Calculated properties

TlCuSe (space group #129) was studied in r²SCAN+rVV10, where its Tl 6s electron count per atom (filled states) equals 1.8, its VBM-referenced center of mass of the occupied Tl 6s partial DOS equals -5.75 eV, its Tl 6p electron count per atom (filled states) equals 1.1, its Cu 3d electron count per atom (filled states) equals 9.8, its VBM-referenced center of mass of the occupied Cu 3d partial DOS equals -2.42 eV and its Se 4p electron count per atom (filled states) equals 4.7. FrBr (space group #225) was studied in r²SCAN+rVV10, where its Br 4p electron count per atom (filled states) equals 5.8 and its VBM-referenced center of mass of the occupied Br 4p partial DOS equals -0.30 eV. SrEu2Ti2O7 (space group #139) was studied in r2SCAN, where its O 2p electron count per atom (filled states) equals 5.0 and its VBM-referenced center of mass of the occupied O 2p partial DOS equals -4.95 eV. AgClF2 (space group #2) was studied in r²SCAN+rVV10, where its Ag 4d electron count per atom (filled states) equals 9.3, its VBM-referenced center of mass of the occupied Ag 4d partial DOS equals -2.51 eV, its Cl 3p electron count per atom (filled states) equals 4.8, its VBM-referenced center of mass of the occupied Cl 3p partial DOS equals -2.11 eV, its F 2p electron count per atom (filled states) equals 5.6 and its VBM-referenced center of mass of the occupied F 2p partial DOS equals -3.43 eV. CaIrZnAl (space group #36) was studied in r2SCAN, where its Ir 5d electron count per atom (filled states) equals 8.5, its centroid of the occupied Ir 5d PDOS (E_F = 0) equals -2.62 eV, its Zn 3d electron count per atom (filled states) equals 10, its centroid of the occupied Zn 3d PDOS (E_F = 0) equals -7.26 eV, its Al 3p electron count per atom (filled states) equals 2.6 and its centroid of the occupied Al 3p PDOS (E_F = 0) equals -3.05 eV. Within r2SCAN, Ta3NbV8 (space group #156) is found to have a Ta 5d electron count per atom (filled states) of 4.0, a centroid of the occupied Ta 5d PDOS (E_F = 0) of -1.52 eV, a Nb 4d electron count per atom (filled states) of 4.3, a centroid of the occupied Nb 4d PDOS (E_F = 0) of -1.52 eV, a V 3d electron count per atom (filled states) of 4.0 and a centroid of the occupied V 3d PDOS (E_F = 0) of -1.28 eV. Within r2SCAN, La2Au9Zn3 (space group #21) is found to have a La 5d electron count per atom (filled states) of 2.4, a centroid of the occupied La 5d PDOS (E_F = 0) of -3.26 eV, a La 4f electron count per atom (filled states) of 0.2, a centroid of the occupied La 4f PDOS (E_F = 0) of -2.84 eV, an Au 5d electron count per atom (filled states) of 9.7 and a centroid of the occupied Au 5d PDOS (E_F = 0) of -4.75 eV. SnNbMoO6 (space group #102) was studied in r²SCAN+U, where its Mo 4d electron count per atom (filled states) equals 4.0, its VBM-referenced center of mass of the occupied Mo 4d partial DOS equals -2.71 eV, its O 2p electron count per atom (filled states) equals 5.0 and its VBM-referenced center of mass of the occupied O 2p partial DOS equals -3.98 eV.